Computed values

Calculations on cryolite (sodium hexafluoroaluminate) with HSE06, on the structure from r²SCAN, of the electrons alone, at long wavelengths yield a n (HSE06) of 1.344 and a HSE06-calculated refractive-index anisotropy Δn of 0.001. Experiment gives it a refractive index of 1.34 (cryolite, at 589 nm, single value) and a size of the birefringence of 0.001 (cryolite, monoclinic, at 589 nm, maximum birefringence).